Simulation summary

Task: estimate the MACE-MPA-0 (machine-learned potential) result for Mg3TiRh4 (space group P4/mmm).
Answer: volume of the unit cell 120.0 Å³ and number of atoms in the cell 8

Q: What does PBE+D3(BJ) give for niobium disulfide (space group P6_3/mmc, No. 194)?
A: The unit cell volume (Z = 2) is 108.9 Å³.

Q: What does DFT (r2SCAN) give for thallium calcium bromide (space group Pnma, No. 62)?
A: The cell volume V is 673.6 Å³ and the number of atoms in the cell is 20.

Q: What does DFT (PBEsol) give for Cr8InGa (space group P4/m, No. 83)?
A: The unit-cell volume (10 atoms) is 124.9 Å³.